Computed values

According to MACE-MPA-0 (machine-learned potential), BaMgAu2Zn2 (#164) has a volume of the conventional unit cell of 138.8 Å³ and a number of formula units Z of 1.

At the rMS-RPBEl level, C15 YIr2 (Fd-3m) shows a volume of the conventional unit cell (Z = 8) of 425.5 Å³.

According to MACE-MPA-0 (machine-learned potential), MnAu2 (#139) has a volume of the conventional unit cell of 103.5 Å³ and a number of atoms in the cell of 6.

At the PBEsol level, Ir2Ga5 (C2/c) shows a volume of the conventional unit cell of 447.4 Å³ and a number of formula units Z of 4.

At the PET-MAD-S 1.6 (machine-learned potential) level, ZrPtSi (#216) shows a volume of the conventional unit cell of 227.8 Å³ and a number of formula units Z of 4.

At the MACE-MPA-0 (machine-learned potential) level, LaScCu2O2Te2 (P4mm) shows a volume of the conventional unit cell of 153.5 Å³ and a number of formula units Z of 1.

According to GFN1-xTB (tight binding), In4BP5 (#8) has a volume of the conventional unit cell of 463.7 Å³ and a number of atoms in the cell of 20.

At the r2SCAN level, CoCu (R-3m) shows a volume of the conventional unit cell (hexagonal axes, Z = 12) of 266.4 Å³ and a volume per atom of 11.10 Å³.

According to r2SCAN, CsNaMoO4 (#82) has a volume of the conventional unit cell (14 atoms) of 312.1 Å³.

At the r2SCAN level, KCu3Te3 (R-3) shows a volume of the conventional unit cell (hexagonal axes, 42 atoms) of 1152 Å³ and a volume per atom of 27.42 Å³.

At the PBEsol level, Ir2CoPtAl4 (#65) shows a volume of the conventional unit cell of 209.9 Å³ and a number of formula units Z of 2.

According to r2SCAN, SrMgSi (#129) has a volume of the conventional unit cell (Z = 2) of 155.0 Å³ and a volume per atom of 25.83 Å³.

At the r2SCAN level, Gd2NiCuGe2 (#26) shows a volume of the conventional unit cell (Z = 2) of 221.4 Å³ and a volume per atom of 18.45 Å³.

At the r2SCAN level, Nd4CuMn3P3O4Te (P4/nmm) shows a volume of the conventional unit cell (Z = 2) of 579.2 Å³.

At the r2SCAN+rVV10 level, scheelite-type YVO4 shows a volume of the conventional unit cell of 281.0 Å³ and a number of formula units Z of 4.

At the r2SCAN level, Mn6Pd3Pt7 (#221) shows a volume of the conventional unit cell of 475.8 Å³, a number of formula units Z of 2 and a volume per atom of 14.87 Å³.

At the r2SCAN+D3(BJ)-ATM level, Cu2InAlSe3S (P1) shows a volume of the conventional unit cell of 175.2 Å³ and a number of formula units Z of 1.

At the Stillinger-Weber (force field) level, Zn6Se5Te (#157) shows a volume of the conventional unit cell (Z = 1) of 285.6 Å³.

At the r2SCAN level, Ge2Si2O7 (#15) shows a volume of the conventional unit cell of 677.2 Å³ and a number of atoms in the cell of 44.

At the HSE06+D3(BJ) level, Hf2TaVS4Se4 (#12) shows a volume of the conventional unit cell of 504.8 Å³, a number of atoms in the cell of 24 and a volume per atom of 21.03 Å³.

At the PET-OMAD-S (machine-learned potential) level, InGa5BN7 (#160) shows a volume of the conventional unit cell (hexagonal axes) of 468.7 Å³ and a number of atoms in the cell of 42.

At the LDA level, AgSn (#221) shows a volume of the conventional unit cell of 41.55 Å³ and a number of formula units Z of 1.

At the r2SCAN level, Ca2RhO4 (#64) shows a volume of the conventional unit cell of 346.1 Å³ and a number of atoms in the cell of 28.

According to LDA, Ru2Co (#164) has a volume of the conventional unit cell of 36.45 Å³, a number of formula units Z of 1 and a volume per atom of 12.15 Å³.

At the HSE06 level, stibnite (Sb2S3) shows a volume of the conventional unit cell of 527.0 Å³, a number of formula units Z of 4 and a volume per atom of 26.35 Å³.

According to PBEsol, C14 HfAl2 (#194) has a volume of the conventional unit cell of 203.8 Å³ and a number of formula units Z of 4.

According to MACE-MPA-0 (machine-learned potential), ordered Sr0.5Ca0.5In2O4 (#216) has a volume of the conventional unit cell of 860.7 Å³ and a number of atoms in the cell of 56.

At the PBEsol level, HfSn3O8 (#47) shows a volume of the conventional unit cell of 130.3 Å³, a number of atoms in the cell of 12 and a volume per atom of 10.86 Å³.

According to r2SCAN+rVV10, Cs2InAmI6 (#225) has a volume of the conventional unit cell (40 atoms) of 1924 Å³.

According to r2SCAN, ThSi2PoO8 (#119) has a volume of the conventional unit cell of 311.3 Å³ and a number of formula units Z of 2.

According to PET-OMAD-S (machine-learned potential), chalcopyrite CuTlSe2 has a volume of the conventional unit cell of 401.4 Å³ and a number of atoms in the cell of 16.

According to r2SCAN, VRu2Ni (#123) has a volume of the conventional unit cell (4 atoms) of 50.28 Å³.